Simulation summary

[DFT (r2SCAN)] Ga4Co2Mn (#123): cell volume V = 95.62 Å³, number of atoms in the cell = 7
[SevenNet-l3i5 (machine-learned potential)] fcc Cu: conventional cell volume = 47.17 Å³, number of atoms in the cell = 4
[DFT-PBEsol] Ga2CuTi (#12): cell volume = 112.2 Å³, number of atoms in the cell = 8, volume per atom = 14.03 Å³
[r2SCAN+U] Sn2Ni3Li5O10 (#2): unit cell volume (20 atoms) = 188.6 Å³
[PET-OMat-S (machine-learned potential)] CuAu-I GaAlAs2: unit cell volume (4 atoms) = 94.70 Å³, volume per atom = 23.67 Å³
[DFT (LDA)] WSe3 (#221): unit cell volume = 113.9 Å³, number of atoms in the cell = 4
[DFT (r2SCAN)] IrSmSi3 (#107): volume of the conventional unit cell = 174.1 Å³, number of atoms in the cell = 10
[r2SCAN+rVV10] VAlO4 (#13): unit-cell volume = 108.5 Å³, number of formula units Z = 2
[PET-MAD-S 1.6 (machine-learned potential)] Ga2Ta3N (#213): unit cell volume = 340.3 Å³, number of atoms in the cell = 24
[DFT (r2SCAN)] ScAl3O6 (Pna21): volume of the conventional unit cell = 392.8 Å³, number of atoms in the cell = 40
[DFT (r2SCAN)] CuLi2F6 (#136): cell volume = 183.2 Å³, number of atoms in the cell = 18
[DFT-PBEsol] AgY2NaSe4 (#10): conventional cell volume (Z = 1) = 190.6 Å³
[DFT-PBE] GdHS (#194): unit-cell volume = 94.20 Å³, number of atoms in the cell = 6
[PET-OMat-S (machine-learned potential)] FeV11 (#71): conventional cell volume (Z = 2) = 314.0 Å³
[DFT-PBEsol] Pt3ZnSb2 (Cmcm): unit cell volume = 456.7 Å³, number of formula units Z = 4, volume per atom = 19.03 Å³
[DFT (LDA)] SnPbSe2 (#38): conventional cell volume (Z = 2) = 209.5 Å³, volume per atom = 26.19 Å³
[hybrid DFT (HSE06)] Lu3CN (C2/m): unit cell volume = 353.0 Å³, number of atoms in the cell = 20
[DFT (r2SCAN)] RhCu5Al2 (R-3m): unit cell volume (hexagonal axes, 24 atoms) = 297.4 Å³
[DFT (r2SCAN)] AsP (#225): cell volume V = 138.6 Å³, number of formula units Z = 4
[DFT-PBEsol] CeYCo6B4 (P6/mmm): unit cell volume = 127.2 Å³, number of formula units Z = 1, volume per atom = 10.60 Å³
[SevenNet-0 (machine-learned potential)] Pt2ZrY (#38): cell volume (8 atoms) = 167.3 Å³, volume per atom = 20.91 Å³
[DFT-PBE] rock-salt ScS (Fm-3m): cell volume V (8 atoms) = 142.4 Å³
[DFT (r2SCAN)] InAu2ZnAl (P3m1): cell volume = 96.28 Å³, number of formula units Z = 1
[r2SCAN+rVV10] PtReHfSe6 (#156): unit cell volume (9 atoms) = 206.8 Å³